r²SCAN+rVV10 run on stannite-type CdCu2SnTe4 finished: electron density-of-states effective mass = 0.29 m_0, hole density-of-states effective mass = 1.35 m_0, smallest vertical gap to the next band up among states near the conduction band edge = 1.50 eV, smallest principal value of the conduction-band effective mass tensor = 0.17 m_0, m*e along the heaviest axis = 0.20 m_0, abs(Ec↑ − Ec↓) = 0.00 eV
r²SCAN+rVV10 run on GaAs (gallium arsenide) finished: electron density-of-states effective mass = 0.06 m_0, hole density-of-states effective mass = 1.22 m_0, smallest vertical gap to the next band up among states near the conduction band edge = 2.87 eV, smallest principal value of the conduction-band effective mass tensor = 0.06 m_0, m*e along the heaviest axis = 0.06 m_0, abs(Ec↑ − Ec↓) = 0.00 eV [measured: electron mass 0.067 m_e (bulk)]